Calculated properties

* orthorhombic Co2Pt [Immm]: r2SCAN + spin-orbit coupling spin-only magnetisation 1.33 T
* tetragonal GeMnNiRh [I-4m2]: r2SCAN + spin-orbit coupling spin-only magnetisation 0.99 T
* monoclinic Ni8SnZn2 [C2/m]: r2SCAN + spin-orbit coupling spin-only magnetisation 0.19 T
* tetragonal CoMgY2 [P4/mmm]: r2SCAN + spin-orbit coupling spin-only magnetisation 0.13 T